Simulation summary

Bi$_{2}$Pb$_{5}$Te$_{8}$ (No. 164) was studied in r2SCAN+rVV10, where its calculated E$_{g}$ (direct) equals 0.81 eV and its calculated band gap in the presence of spin-orbit coupling equals 0.00 eV.